BPd6Y2 in R-3m, No. 166 by PET-MAD-S 1.6 (machine-learned potential) (remark: doubtful) -> cell volume (hexagonal axes) 438.6 Å³, number of formula units Z 3
ScSi3Y in Pmma, No. 51 by DFT-r2SCAN -> cell volume (10 atoms) 189.3 Å³
AlC3Ti2W2 in P3m1, No. 156 by PET-OMat-S (machine-learned potential) -> cell volume (Z = 2) 192.8 Å³
BeCd2HgTe4 in I-42m, No. 121 by DFT-PBEsol -> cell volume 490.1 Å³, number of atoms in the cell 16
Ag2LaSi2Sr in P-3m1, No. 164 by vdW-DF-cx -> cell volume (Z = 1) 142.8 Å³, volume per atom 23.80 Å³
GeHfNbO8Zr in P222, No. 16 by DFT-PBE -> cell volume 129.8 Å³, number of atoms in the cell 12
CrSn3P4 in P4/mmm by r2SCAN+rVV10 -> cell volume 158.3 Å³, number of formula units Z 1
F4LaTl in P4/mmm, No. 123 by DFT-r2SCAN -> cell volume 110.5 Å³, number of formula units Z 1, volume per atom 18.41 Å³